Simulation summary

Calculations on CaNiRh2B (P4/mmm) with r²SCAN yield a spontaneous magnetization of 0.12 T and a P(E$_{F}$) of -74 %.
Calculations on V$_{2}$Ag$_{3}$Sb$_{4}$ (P6$_{3}$/mmc) with r²SCAN yield a spontaneous magnetization of 0.002 T and a P(E$_{F}$) of 2 %.
Calculations on Cs3La3PuO8 (R-3m) with r²SCAN+U yield a spontaneous magnetization of 0.14 T.
With r²SCAN+U, we obtain for MgGa$_{2}$VO$_{6}$ (P1) a spontaneous magnetization of 0.12 T.
Calculations on Sc$_{2}$PdSn$_{2}$ (C2/m) with r²SCAN yield a spontaneous magnetization of 0.029 T and a P(E$_{F}$) of 18 %.
With r²SCAN, we obtain for CoRh$_{2}$Pt$_{8}$ (C2/m) a spontaneous magnetization of 0.46 T and a P(E$_{F}$) of -2 %.
Calculations on Ag3Sb4F24 (I-43d) with r²SCAN yield a spontaneous magnetization of 0.025 T and a P(E$_{F}$) of -100 %.
Calculations on Sr$_{2}$ZnPtO$_{6}$ (C2/m) with r²SCAN yield a spontaneous magnetization of 0.19 T and a P(E$_{F}$) of -98 %.
Calculations on Ba$_{2}$Eu$_{2}$Bi$_{2}$O (I4/mmm) with r²SCAN+rVV10 yield a spontaneous magnetization of 0.72 T and a P(E$_{F}$) of 68 %.
With r²SCAN, we obtain for Sr$_{3}$LaCd$_{4}$ (P4/mmm) a spontaneous magnetization of 0.015 T and a P(E$_{F}$) of 4 %.
Calculations on Fe$_{5}$Al$_{2}$SiB$_{2}$ (Pm) with r²SCAN yield a spontaneous magnetization of 0.049 T and a P(E$_{F}$) of -11 %.
Calculations on CsNaUCl$_{6}$ (P$\bar{3}$1c) with r²SCAN+U yield a spontaneous magnetization of 0.069 T.
With r²SCAN+U, we obtain for Ca$_{2}$HfVO$_{6}$ (P2$_{1}$/c) a spontaneous magnetization of 0.099 T.
Calculations on YCo2Zn10 (Fmmm) with r²SCAN yield a spontaneous magnetization of 0.18 T and a P(E$_{F}$) of 10 %.